MACE-MPA-0 (machine-learned potential) gives TaAlB4 (space group Pmmm, No. 47) a volume of the conventional unit cell of 53.16 Å³, a number of formula units Z of 1 and a volume per atom of 8.860 Å³.

GGA-PBEsol gives Zr3SnSi (space group Cmmm, No. 65) a unit-cell volume (Z = 4) of 401.9 Å³.

rev-vdW-DF2 predicts that Ta2WS2Se4 (space group P3m1) has a unit cell volume of 191.3 Å³ and a number of atoms in the cell of 9.

GGA-PBEsol predicts that TaAgCu4 (space group F-43m, No. 216) has a volume of the unit cell (24 atoms) of 311.7 Å³ and a volume per atom of 12.99 Å³.

MACE-MPA-0 (machine-learned potential) gives NbWC2 (space group Pmm2, No. 25) a unit-cell volume (4 atoms) of 43.74 Å³ and a volume per atom of 10.94 Å³.

MACE-MPA-0 (machine-learned potential) gives Ba9Bi2AsO3 (space group P-3m1, No. 164) a conventional cell volume of 508.0 Å³ and a number of atoms in the cell of 15.

r2SCAN+rVV10 predicts that LuScTi4Co6 (space group I4/mmm, No. 139) has a cell volume of 341.1 Å³, a number of atoms in the cell of 24 and a volume per atom of 14.21 Å³.

GGA-PBEsol predicts that Mg2Cd2SeS3 (space group Pmm2, No. 25) has a unit cell volume of 154.4 Å³ and a number of formula units Z of 1.

r²SCAN predicts that Ir2Zn6Ga (space group C2/m, No. 12) has a unit cell volume (Z = 2) of 249.3 Å³.

GGA-PBE predicts that LiSbS2 (space group P4/mmm) has a volume of the conventional unit cell of 82.38 Å³ and a number of atoms in the cell of 4.

DFT-LDA gives MgBe3Se4 (space group P-43m, No. 215) a unit cell volume of 149.0 Å³ and a number of atoms in the cell of 8.

r2SCAN+rVV10 gives Na4RuPt6Bi6 (space group Im-3m, No. 229) a unit cell volume (34 atoms) of 697.0 Å³ and a volume per atom of 20.50 Å³.

LAK predicts that Rb4Ge(P2S6)2 (space group C2/c, No. 15) has a cell volume V of 2345 Å³ and a number of atoms in the cell of 84.

GGA-PBEsol gives V3PtB4 (space group Pmmm, No. 47) a unit cell volume of 74.13 Å³ and a number of atoms in the cell of 8.

r²SCAN predicts that TaNb3S8 (space group Cmmm) has a cell volume of 488.6 Å³ and a number of formula units Z of 2.

SevenNet-0 (machine-learned potential) predicts that Ca2FeRh3 (space group R-3m) (remark: not the ground state) has a conventional cell volume (hexagonal axes, 18 atoms) of 318.4 Å³ and a volume per atom of 17.69 Å³.